DFT results

According to MACE-MPA-0+D3(BJ) (machine-learned potential), Mg2HfZrTi2O10 in Cm has a unit cell volume of 401.0 Å³ and a number of formula units Z of 2.